Computed values

Within GFN1-xTB (tight binding), ordered GaP$_{0.8}$Sb$_{0.2}$ (space group Imm2) is found to have a unit cell volume of 471.9 Å³, a number of atoms in the cell of 20 and a volume per atom of 23.60 Å³.
Al$_{2}$TeSe (space group P$\bar{6}$m2) was studied in r²SCAN+D3(BJ), where its cell volume V equals 448.2 Å³ and its number of formula units Z equals 4.